DFT results

Formula, Method, Remark, Result
ZrSe₃ (001) (P2₁/m)/Bi₂Sn₂O₇ (110) (Fd3̄m), r2SCAN+rVV10 with HSE06 band edges, -, valence band lineup (film measured from the substrate) 0.917 eV; conduction band lineup (film measured from the substrate) -1.65 eV
Bi₂Se₃ (0001) (R3̄m)/ZnAl₂S₄ (111) (Fd3̄m), r2SCAN+rVV10 with HSE06 band edges, -, valence band lineup (film measured from the substrate) -0.36 eV
CaTiO₃ (100) (Pnma)/PbS (110) (Fm3̄m), r2SCAN+rVV10 with HSE06 band edges, -, valence band lineup (film measured from the substrate) -3.07 eV
"ZnGeAs₂ (100) (I4̄2d)/Si (100) (Fd3̄m), lattice match 2", HSE06, this method missed its lab check, valence band lineup (film measured from the substrate) 0.39 eV; conduction band lineup (film measured from the substrate) 0.31 eV